Simulation summary

When Ru<sub>2</sub>YbO<sub>6</sub> in #162 is calculated with r²SCAN, the V/N is 12.1 Å^3/atom.